Computed values

Task: estimate the r2SCAN+rVV10 result for rutile GeO2.
Answer: unit-cell volume 55.50 Å³ and number of formula units Z 2

Q: What does optB86b-vdW give for Ni1 Sn2 Zn1 (P-3m1, trigonal)?
A: The unit-cell volume is 76.84 Å³ and the number of atoms in the cell is 4.

Q: What does DFT (r2SCAN) give for Mo2 Ru4 Si1 Ti5 (I4/mmm, tetragonal)?
A: The unit-cell volume is 346.8 Å³ and the number of atoms in the cell is 24.

Q: What does DFT (PBE) give for Cd1 Sb4 Sn2 Zn1 (Fmm2, orthorhombic)?
A: The unit-cell volume is 1099 Å³, the number of formula units Z is 4 and the volume per atom is 34.35 Å³.

Q: What does rVV10 give for C12H4F4Cl2Se2 (P-1, triclinic) (remark: doubtful: the cell isn't fully relaxed)?
A: The unit-cell volume (Z = 1) is 318.2 Å³ and the volume per atom is 13.26 Å³.

Q: What does MACE-MPA-0 (machine-learned potential) give for orthorhombic KNbO3?
A: The unit-cell volume is 137.4 Å³ and the number of formula units Z is 2.

Q: What does DFT (r2SCAN) give for O12 Pb3 Ti4 Zn1 (R3, rhombohedral)?
A: The unit-cell volume (hexagonal axes, 60 atoms) is 720.0 Å³.

Q: What does DFT (LDA) give for Au1 Ge1 Te1 (Pmn21, orthorhombic)?
A: The unit-cell volume is 144.5 Å³, the number of formula units Z is 2 and the volume per atom is 24.08 Å³.

Task: estimate the DFT (r2SCAN) result for Co3 Ni1 Se4 (P-43m, cubic).
Answer: unit-cell volume (Z = 1) 158.7 Å³

Q: What does rev-vdW-DF2 give for SnGeSeTe (Pm)?
A: The unit-cell volume is 222.7 Å³ and the number of formula units Z is 2.

Q: What does DFT (r2SCAN) give for P1 Ru1 S1 (P21/c, monoclinic)?
A: The unit-cell volume (12 atoms) is 180.4 Å³.

Q: What does HSE12 give for BaSrZn2Si2 (P-3m1)?
A: The unit-cell volume is 153.3 Å³ and the number of formula units Z is 1.